Pnnm NiSb2(110) on P-4m2 AlGaAs2(112) [zincblende (110)]
functional: r²SCAN+rVV10
shortest interfacial contact distance: 2.40 Å
interfacial dipole: -0.0146 eV

In2O3(100) [Ia-3]/CdSe(11-20) [P6_3mc]
functional: r²SCAN+rVV10
shortest interfacial contact distance: 2.14 Å

TaP(001) [I4_1md]/Cu(100) [Fm-3m], coincidence cell 3
functional: r²SCAN+rVV10
shortest interfacial contact distance: 2.42 Å

Cd(0001) [P6_3/mmc]/GeTe(11-20) [R3m]
functional: r²SCAN+rVV10
shortest interfacial contact distance: 2.94 Å
interfacial dipole: -0.429 eV